r²SCAN+rVV10 run on BaSrMgCl6 in P-31c finished: E_hull = 82 meV/atom, cohesive energy of the solid = 4.19 eV atom⁻¹, mass density = 2.82 g cm⁻³
r²SCAN run on La₅C₂Cl₉ in P1̄, no. 2 finished: E_hull = 0.0 meV/atom, cohesive energy of the solid = 5.21 eV atom⁻¹, mass density = 4.31 g cm⁻³
r²SCAN+U run on Sr₃Ni₂O₅ in Immm, no. 71 finished: E_hull = 96 meV/atom, mass density = 5.64 g cm⁻³
r²SCAN+U run on RbNa₂MoO₄ in I4̄2m, no. 121 finished: E_hull = 50 meV/atom, mass density = 3.63 g cm⁻³
r²SCAN+rVV10 run on BaCd2Sb2 in P-3m1 finished: E_hull = 0.0 meV/atom, cohesive energy of the solid = 2.78 eV atom⁻¹, mass density = 6.26 g cm⁻³, formation energy with SOC = -0.683 eV atom⁻¹
r²SCAN run on CsYSiO₄ in P2₁/m, no. 11 finished: E_hull = 27 meV/atom, cohesive energy of the solid = 6.11 eV atom⁻¹, mass density = 4.33 g cm⁻³
r²SCAN+rVV10 run on KReO₂F₄ in P4̄2₁m, no. 113 finished: E_hull = 0.0 meV/atom, cohesive energy of the solid = 4.72 eV atom⁻¹, mass density = 4.01 g cm⁻³, formation energy with SOC = -2.435 eV atom⁻¹
r²SCAN+rVV10 run on TlMgScCl6 in P-31c finished: E_hull = 16 meV/atom, cohesive energy of the solid = 3.94 eV atom⁻¹, mass density = 3.22 g cm⁻³, formation energy with SOC = -2.108 eV atom⁻¹
r²SCAN+U run on Sr₂FeGe₂O₇ in P2₁2₁2, no. 18 finished: E_hull = 0.0 meV/atom, mass density = 4.48 g cm⁻³
r²SCAN+rVV10 run on BaSrNI in R-3m finished: E_hull = 7 meV/atom, cohesive energy of the solid = 3.93 eV atom⁻¹, mass density = 5.27 g cm⁻³, formation energy with SOC = -1.318 eV atom⁻¹
r²SCAN run on Ba₃Ga₂SnO₈ in P3̄m1, no. 164 finished: E_hull = 66 meV/atom, cohesive energy of the solid = 5.17 eV atom⁻¹, mass density = 6.13 g cm⁻³, formation energy with SOC = -2.471 eV atom⁻¹
r²SCAN+rVV10 run on CsPdH in Cmcm, no. 63 finished: E_hull = 0.0 meV/atom, cohesive energy of the solid = 2.80 eV atom⁻¹, mass density = 5.22 g cm⁻³
r²SCAN+U run on BaAgNiF6 in C2 finished: E_hull = 63 meV/atom, mass density = 4.64 g cm⁻³
r²SCAN run on Ca₂TeO₅ in P2₁/c, no. 14 finished: E_hull = 2 meV/atom, cohesive energy of the solid = 4.96 eV atom⁻¹, mass density = 4.55 g cm⁻³, formation energy with SOC = -2.368 eV atom⁻¹
r²SCAN+rVV10 run on AsSe₂ in C2/m, no. 12 finished: E_hull = 41 meV/atom, cohesive energy of the solid = 2.89 eV atom⁻¹, mass density = 5.04 g cm⁻³
r²SCAN run on LiSr2PuO6 in P21/c finished: E_hull = 0.0 meV/atom, cohesive energy of the solid = 5.36 eV atom⁻¹, mass density = 6.42 g cm⁻³, formation energy with SOC = -2.887 eV atom⁻¹
r²SCAN run on Na₄CdGe₂Se₆ in C2, no. 5 finished: E_hull = 1 meV/atom, cohesive energy of the solid = 3.11 eV atom⁻¹, mass density = 4.25 g cm⁻³
r²SCAN+U run on Mn₃Cr₃Sb₂O₁₆ in Cm, no. 8 finished: E_hull = 88 meV/atom, mass density = 5.13 g cm⁻³, formation energy with SOC = -1.855 eV atom⁻¹
r²SCAN+U run on Li₅Co₃O₈ in P1, no. 1 finished: E_hull = 7 meV/atom, mass density = 4.44 g cm⁻³
r²SCAN+U run on RbMn4(PO4)3 in Pnnm finished: E_hull = 0.0 meV/atom, mass density = 3.65 g cm⁻³
r²SCAN run on Mg₂AlTaN₄ in Pmn2₁, no. 31 finished: E_hull = 54 meV/atom, cohesive energy of the solid = 5.61 eV atom⁻¹, mass density = 5.26 g cm⁻³, formation energy with SOC = -1.345 eV atom⁻¹
r²SCAN run on Nd₄GeO₈ in Pnma, no. 62 (remark: 4f levels left out) finished: E_hull = 0.0 meV/atom, mass density = 6.63 g cm⁻³
r²SCAN run on MgAlTiS₄ in Imma, no. 74 finished: E_hull = 63 meV/atom, cohesive energy of the solid = 4.58 eV atom⁻¹, mass density = 2.77 g cm⁻³
r²SCAN run on BaCa₂MgSi₂O₈ in P3̄m1, no. 164 finished: E_hull = 18 meV/atom, cohesive energy of the solid = 6.10 eV atom⁻¹, mass density = 4.09 g cm⁻³